Formula	Space group	Case	Method	Remark	Peak relaxation-time-normalized power factor at 300 K with S at least 100 μV K⁻¹ in absolute value [×10¹⁰ W/(m K² s)]	Peak relaxation-time-normalized power factor at 600 K with S at least 100 μV K⁻¹ in absolute value [×10¹⁰ W/(m K² s)]	Peak relaxation-time-normalized power factor at 900 K with S at least 100 μV K⁻¹ in absolute value [×10¹⁰ W/(m K² s)]
SrAs	P-62m	electrons	r2SCAN with spin–orbit coupling	The undoped crystal's own electrons and holes change the coefficient by 10 μV/K or more up to 10¹⁹ per cm³ at 600 K and up to 10¹⁹ at 900 K, and the second set's often at heavier doping and lower temperature too. Those values hang on the gap, and on giving electrons and holes the same relaxation time. r2SCAN usually makes a gap too narrow. HSE06 gives these bands a gap of 0.55 eV	7.0	30	69